DFT results

## SnGa2MgN4 (I-42m)
PET-OMAD-S (machine-learned potential) results
minimum optical phonon frequency ω_min at the Γ point (imaginary modes negative): 166.6 cm⁻¹
αV/3 (300 K): 4.099 10⁻⁶/K
mode-averaged Grüneisen parameter at T = 300 K: 0.773
heat capacity at constant pressure (300 K): 146.48 J/(mol K)
entropy S at T = 298.15 K: 139.84 J/(mol K)

## PaCr2Tl3Se6 (C2/m)
r²SCAN+rVV10 results
energy above the ground-state hull: 21 meV/atom
cohesive energy per atom: 4.02 eV atom⁻¹
density of states at the Fermi level: 0.48 per eV per atom
bare electronic specific heat coefficient γ: 13.6 mJ/(mol K²)
ρ: 7.75 g/cm^3
DFT+SOC formation energy: -0.858 eV atom⁻¹

## GeO2 (Pna21)
PBEsol results
minimum optical phonon frequency ω_min at the Γ point (imaginary modes negative): 81.74 cm⁻¹
αV/3 (300 K): 7.474 10⁻⁶/K
mode-averaged Grüneisen parameter at T = 300 K: 0.231
heat capacity at constant pressure (300 K): 53.52 J/(mol K)
entropy S at T = 298.15 K: 60.96 J/(mol K)
expt.: GeO2 (amorphous): linear thermal expansion coefficient 7.1 10⁻⁶/K; GeO2 (hexagonal, P3121): heat capacity 52.1 J/(mol K); GeO2 (phase not stated): standard entropy 13.21 cal/(mol K) (298 K); GeO2 (rutile, P42/mnm): Grüneisen parameter 1.166 (293 K, thermal, from Hill average bulk modulus, ultrasonic pulse)

## VP (vanadium monophosphide) (I41md)
PBEsol+DMFT results
electronic specific-heat coefficient γ: 0.614 mJ/(mol K²)

## Ag2Y5Te (I4/mcm)
r2SCAN results
energy above the ground-state hull: 32 meV/atom
cohesive energy per atom: 4.11 eV atom⁻¹
density of states at the Fermi level: 0.61 per eV per atom
bare electronic specific heat coefficient γ: 11.52 mJ/(mol K²)
ρ: 6.04 g/cm^3
DFT+SOC formation energy: -0.529 eV atom⁻¹

## Fe2LuYCGe2 (Cm)
PBEsol+DMFT results
electronic specific-heat coefficient γ: 10.192 mJ/(mol K²)

## Ru3Ag2Co2 (Cm)
PBEsol+DMFT results
electronic specific-heat coefficient γ: 45.038 mJ/(mol K²)

## Cu4NbTi (Immm)
r2SCAN results
energy above the ground-state hull: 5 meV/atom
cohesive energy per atom: 4.52 eV atom⁻¹
density of states at the Fermi level: 0.40 per eV per atom
bare electronic specific heat coefficient γ: 5.70 mJ/(mol K²)
ρ: 8.26 g/cm^3

## HfNi2B2 (Fmmm)
PBEsol+DMFT results
electronic specific-heat coefficient γ: 6.720 mJ/(mol K²)

## GaIrNiZr (I-4m2)
r2SCAN results
energy above the ground-state hull: 79 meV/atom
cohesive energy per atom: 5.74 eV atom⁻¹
density of states at the Fermi level: 0.40 per eV per atom
bare electronic specific heat coefficient γ: 3.76 mJ/(mol K²)
ρ: 11.39 g/cm^3
DFT+SOC formation energy: -0.653 eV atom⁻¹

## Zn5Mg13Y5 (Cmcm)
r2SCAN results
energy above the ground-state hull: 0.0 meV/atom
cohesive energy per atom: 2.40 eV atom⁻¹
density of states at the Fermi level: 0.47 per eV per atom
bare electronic specific heat coefficient γ: 25.3 mJ/(mol K²)
ρ: 3.49 g/cm^3

## Yb2CoIrO6 (C2/m)
r²SCAN+U results
energy above the ground-state hull: 113 meV/atom
density of states at the Fermi level: 0.71 per eV per atom
bare electronic specific heat coefficient γ: 16.8 mJ/(mol K²)
ρ: 9.94 g/cm^3
DFT+SOC formation energy: -2.276 eV atom⁻¹